Simulation summary

crystal; symmetry; case; theory; remark; defect formation energy E^f for a mid-gap Fermi level [eV]
Ga2Na8O7; P2_1/c, No. 14; Mg-on-Na substitution, 4e site at (-0.0, 0.23, 0.13), most favorable growth conditions for the defect; r²SCAN with HSE06 band edges; further charges may be stable; -0.54